DFT results

Co2PaO4 (Imma) | HSE | calculated lowest direct bandgap: 1.47 eV | calculated band gap including spin-orbit coupling: 1.42 eV
Zr2RuPtSb2 (I-42d), holes | r2SCAN with spin–orbit coupling (remark: The undoped crystal's own electrons and holes change the coefficient by 10 μV/K or more up to 10¹⁸ per cm³ at 900 K, and the second set's often at heavier doping and lower temperature too. Those values hang on the gap, and on giving electrons and holes the same relaxation time. HSE06 gives these bands a gap of 1.59 eV) | thermoelectric power (TEP) at 600 K with doping of 1e+18 per cubic centimetre: 720 uV/K | thermoelectric power (TEP) at 600 K with doping of 1e+19 per cubic centimetre: 523 uV/K | thermoelectric power (TEP) at 600 K with doping of 1e+20 per cubic centimetre: 333 uV/K | thermoelectric power (TEP) at 600 K with doping of 1e+21 per cubic centimetre: 173 uV/K
Cr2PdC (R3m, no. 160) | r²SCAN | average Bader charge of Cr: 1.13 e | average Bader charge of Pd: -0.67 e | average Bader charge of C: -1.59 e
Ti2NbAl3 (Cmmm, no. 65) | r²SCAN | optical absorption per unit volume of a small spherical particle in water between 400 and 700 nm: 16 μm²/μm³ | optical absorption per unit volume of a small spherical particle in water between 700 and 1350 nm: 6.2 μm²/μm³
TlPuO(AsO4) (C2/c, no. 15) | r2SCAN+U | plutonium site moment: 3.48 μB
Lu2NiSn6 (Cmmm) | r²SCAN | G: 43.9 GPa | Young's modulus E: 109 GPa | ν: 0.24 | density: 8.86 g/cm3 | hydrostatic bulk modulus: 70.5 GPa | A^U: 0.19
Al3In–a-HfSiO4 interface | r²SCAN (remark: a learned potential made the glass) | workfunction of the detached gate metal: 4.134 eV | unrelaxed W_sep: 0.990 J/m²
CaLaY2 (P4mm, no. 99) | r²SCAN | atomic volume: 37.0 Å^3/atom
RbK3Zn2As2H2 (Pm), -3.6% uniaxial strain along [001] | GGA-PBEsol | total energy per atom referenced to zero strain: 2.186 meV per atom | uniaxial stress σ (positive in tension): -0.742 GPa
NaCuSe (P4/nmm, no. 129) | HSE06 with spin–orbit coupling | equilibrium electron-hole pair density of the undoped crystal at 600 K: 2.6e+14 per cm³ | equilibrium electron-hole pair density of the undoped crystal at 900 K: 2.5e+16 per cm³
Ba5Pt2Zn5 (C2/m, no. 12) | r²SCAN | bandwidth of hyperbolic dispersion: 0.00 eV | average interband contribution to Im(ε) in the 800–2500 nm range: 30
V3C2 (Cmcm, no. 63) | r²SCAN | elastic modulus c11: 543 GPa | elastic modulus c12: 157 GPa | elastic modulus c13: 170 GPa | elastic modulus c22: 480 GPa | elastic modulus c23: 193 GPa | elastic modulus c33: 533 GPa